With r2SCAN meta-GGA, we obtain for rhombohedral CaLa2NbO6 [R-3, no. 148] a calculated direct-gap volume deformation potential aV of -0.92 eV, a normalized volume derivative of the magnetic moment, (V/M)(dM/dV) of 0.08 and a hydrostatic bulk modulus of 114 GPa.
Calculations on monoclinic CaMn3(P2O7)2 [P2_1/c, no. 14] with r²SCAN+U yield a calculated direct-gap volume deformation potential aV of 0.29 eV, a normalized volume derivative of the magnetic moment, (V/M)(dM/dV) of 0.03 and a hydrostatic bulk modulus of 89.6 GPa.